{"compound": "α-Nb2C", "space_group": "Pnma", "system": "Ti at infinite dilution", "method": "DFT-r2SCAN", "solution energy of Ti relative to its pure element [eV]": -0.43, "ΔH_sol(Ti) at saturation [eV]": 0.19, "misfit volume of Ti [Å3]": -1.2}